First-principles data

| crystal | symmetry | functional | result |
|---|---|---|---|
| Er₂Sn₂O₇ | Fd3̄m, No. 227 | r²SCAN | unit cell volume (88 atoms) 1101 Å³ |
| Mg₃HgO₄ | Pmmm, No. 47 | HSE | unit cell volume 86.41 Å³; number of formula units Z 1 |
| V₅Se₈ | C2/m, No. 12 | r²SCAN | unit-cell volume (Z = 2) 526.8 Å³ |
| AcNbO₄ | Cmc2₁, No. 36 | r²SCAN | volume of the unit cell (Z = 4) 341.5 Å³ |